A neutral Ir vacancy in ScIrCoB2 in I-4m2 (25-atom cell) was studied in DFT (PBEsol) (remark: doubtful: the average over energy may be far from the value at the Fermi level itself, and can even change the other way), where its electronic density of states near the Fermi level (within about 0.4 eV) equals 0.531 states/eV per atom.
Within r2SCAN+rVV10, ordered LaFeSi₀.₅Ge₁.₅ in Pm is found to have an electronic density of states near the Fermi level (within about 0.4 eV) of 0.524 states/eV per atom.